crystal & symmetry & case & theory & remark & result \\
\hline
Pt6AuAs & Fm-3m & - & PBEsol & - & bulk modulus K 243 GPa \\
Cr$_2$GeTe$_3$ & P2$_1$/m & - & r2SCAN+rVV10 & - & calculated density 6.28 g/cm³; energy relative to competing phases 42 meV atom⁻¹; atomisation energy per atom 3.51 eV atom⁻¹; Fermi-level density of states 0.28 per eV per atom \\
C$_{10}$H$_7$O$_5$W & P$\bar{1}$ & - & HSE06 & - & computed bandgap energy 2.8 eV \\
Ba$_2$Zn$_3$In$_4$Al intermetallic & P$\bar{4}$m2 & - & r2SCAN & - & mean net atomic charge of Ba from Bader analysis 1.22 e; mean net atomic charge of Zn from Bader analysis -0.32 e; mean net atomic charge of In from Bader analysis -0.47 e; mean net atomic charge of Al from Bader analysis 0.40 e \\
indium aluminum nitride (In$_4$Al$_3$N$_7$) & R3m & - & PBEsol & - & computed bandgap energy 1.3 eV \\
Sr3NiTa2O9 & P-3m1 & - & r2SCAN+U & - & Ni spin moment magnitude (with SOC) 1.71 Bohr magnetons \\
thulium actinium tungsten oxide (TmAcWO$_6$) & P312 & $\mathrm{Tm_{W}}$ center & r2SCAN with HSE06 band edges & - & emission FWHM at 300 K for electron capture in charge state -2 0.62 eV \\
Be2C & Fm-3m & interstitial Be & DD-RSH-CAM & further charges may be stable & (2+/1+) double donor level above the valence band 2.00 eV; (2+/1+) double donor level below the conduction band 0.08 eV; (1+/0) donor level above the valence band 2.05 eV; donor ionization energy (1+/0) 0.02 eV \\